Calculated properties

## Y4GeTe4 (C2/m), N on Ge's site
r²SCAN+rVV10 with HSE06 band edges results
(+/0) charge transition level above the VBM: 0.17 eV
(+/0) charge transition level below the CBM: 0.01 eV

## Y3PS2 (C2/m), C2/m order
vdW-DF2 results
DOS within ~0.4 eV of E_F: 0.381 states/eV per atom